DFT results

tetragonal ordered TiFeRhIn0.5Al0.5 in #115 by r²SCAN => real part of the dielectric constant at a wavelength of 633 nm 5.4, absorptive part ε_2 of the complex permittivity for 633 nm light 19
rhombohedral KRhF6 in #148 by r²SCAN => per-axis rms displacement of K atoms from equilibrium at 298 K 0.178 Å, per-axis rms displacement of Rh atoms from equilibrium at 298 K 0.134 Å, per-axis rms displacement of F atoms from equilibrium at 298 K 0.184 Å
CrPuO4(OH)2 in P-1 by r²SCAN => energy above the convex hull 148 meV per atom, cohesive energy per atom 4.77 eV/atom, density 6.34 g/cm³, E_form (SOC) -1.977 eV/atom
NbP2NCl12 in C2/c by r2SCAN + spin-orbit coupling => r2SCAN band gap with spin-orbit coupling 2.72 eV
rhombohedral InSb2Te4 in #166, 2D form, 1L by LDA (remark: doubtful) => energy of cleavage 0.47 J m⁻²
C18H12AgS12 in P-1 by HSE06+D3(BJ) => minimum optical phonon frequency ω_min at the Γ point (imaginary modes negative) 46.31 cm^-1
NaWF6 in P-1 by HSE06 => maximum magnitude of the atomic-sphere moment μ(W) 0.43 μ_B
orthorhombic Hf3InP in #63 by r²SCAN => resistivity–mean free path product along the worst axis 27.3 ×10⁻¹⁶ Ω m²
P2O3F4 in Pcca, (001) surface by r2SCAN+rVV10 => surface energy σ 0.16 J m⁻²
Sc3Rh4P4 in Immm by r²SCAN => mean atomic volume 14.9 Å³ per atom
WFe2Pt9 in P4/mmm by r²SCAN => shear modulus of elasticity 100 GPa, Young's modulus (Y) 266 GPa, Poisson coefficient 0.33, density 19.1 g/cm³, bulk modulus of elasticity 256 GPa, universal anisotropic index 0.40
HfNi2Cu in Pmmn by r²SCAN => unscreened intraband plasma energy 4.50 eV, minimum principal-axis bare plasma energy ħω_p,min 3.33 eV, lowest plasmon energy 15.10 eV, percentage of solar radiation absorbed by an opaque slab 42 %, luminous transmittance T_lum for a 10 nm thin film 21 %, hyperbolic bandwidth 0.00 eV
orthorhombic BeCN2 in #57 by r²SCAN => shear modulus of elasticity 73 GPa, Young's modulus (Y) 180 GPa
tetragonal La4Si2O7Se3 in #141, neutral vacant Se site (VSe), 4a site (0, 0.75, 0.12), Se-rich conditions by r²SCAN => defect formation energy (no ionic relaxation) 4.48 eV, ΔM_net 0.0 μ_B
triclinic Y2Se2S in #2 by PET-OMat-S (machine-learned potential) => formation energy -1.98 eV/atom
rhombohedral Y2SiI2 in #166 by r2SCAN+D4 => magnetic moment per atom 0.00 μ_B/atom
cubic AlSb(111)B contacted by hexagonal Ti(0001) by r2SCAN+rVV10 with HSE06 band edges (remark: this method failed a lab check: a barrier's change between two metals on one substrate) => n-type barrier height 1.35 eV, p-type barrier height 0.20 eV; vs measured: Ti on AlSb: Schottky barrier for holes 0.53 eV (p-type)
tetragonal Zr2Pd2Cu in #127 by r²SCAN => plasma frequency ω_p 3.85 eV, rms band velocity at the Fermi level 3.78 ×10⁵ m/s, ρ_0λ product 13.3 ×10⁻¹⁶ Ω m², minimum unscreened plasma frequency 3.58 eV, maximum plasma energy ħω_p 4.33 eV, ρλ product along the best axis 12.0 ×10⁻¹⁶ Ω m²
hexagonal Na5V3Cl12 in #189 by HSE06 => computed single-spin-channel band gap 6.20 eV
tetragonal Mg14NiMnO16 in #123 by r2SCAN+U => vib. free energy (50 K) 72 meV per atom, vib. free energy (100 K) 71 meV per atom, vib. free energy (200 K) 67 meV per atom, vib. free energy (298 K) 55 meV per atom, vib. free energy (600 K) -15 meV per atom, vib. free energy (1000 K) -163 meV per atom
monoclinic K3EuV2O8 in #11 by r²SCAN => 44 component of the elastic stiffness tensor in Voigt notation 13.2 GPa, 55 component of the elastic stiffness tensor in Voigt notation 22.7 GPa, 66 component of the elastic stiffness tensor in Voigt notation 17.9 GPa, 15 component of the elastic stiffness tensor in Voigt notation 0.8 GPa, 25 component of the elastic stiffness tensor in Voigt notation 1.7 GPa, 35 component of the elastic stiffness tensor in Voigt notation -1.4 GPa
tetragonal YZr2Zn in #99 by r²SCAN => plasma frequency ω_p 3.18 eV, rms band velocity at the Fermi level 3.27 ×10⁵ m/s, ρ_0λ product 17.3 ×10⁻¹⁶ Ω m², minimum unscreened plasma frequency 2.03 eV, maximum plasma energy ħω_p 3.62 eV, ρλ product along the best axis 13.4 ×10⁻¹⁶ Ω m²
CsTlPbF4 in I4mm by r²SCAN => energy spacing of the two uppermost valence bands 1.83 eV
hexagonal perovskite Ba5Ta4O15, C substitutional on O (CO), 3e site at (0.5, 0, 0), most favorable growth conditions for the defect by r2SCAN with HSE06 band edges (remark: further charges may be stable) => formation energy (charge -2, Fermi level at VBM) 9.18 eV